1. Sc2HfGaC (space group P4/mmm): DFT (r2SCAN) energy above hull 65 meV/atom, cohesive energy 5.69 eV/atom, states at Fermi level 0.36 per eV per atom, unenhanced Sommerfeld coefficient 4.30 mJ/(mol K²), density 6.63 g/cm³, formation energy with spin-orbit coupling -0.721 eV/atom
2. Y3LaSe4 (space group Pm-3m, No. 221): r2SCAN+rVV10 energy above hull 42 meV/atom, cohesive energy 5.57 eV/atom, states at Fermi level 0.54 per eV per atom, unenhanced Sommerfeld coefficient 10.16 mJ/(mol K²), density 6.03 g/cm³
3. Ca2Co3Ga9 (space group C2/c): DFT (r2SCAN) energy above hull 35 meV/atom, cohesive energy 3.47 eV/atom, states at Fermi level 0.38 per eV per atom, unenhanced Sommerfeld coefficient 12.5 mJ/(mol K²), density 6.70 g/cm³
4. Au2YSb (space group R3m, No. 160): DFT (r2SCAN) energy above hull 98 meV/atom, cohesive energy 4.06 eV/atom, states at Fermi level 0.20 per eV per atom, unenhanced Sommerfeld coefficient 1.84 mJ/(mol K²), density 10.38 g/cm³, formation energy with spin-orbit coupling -0.686 eV/atom